DFT results

GaAlAs₂ (space group P3m1)
functional: PET-OMAD-S (machine-learned potential)
unit cell volume: 182.5 Å³
number of formula units Z: 2
volume per atom: 22.82 Å³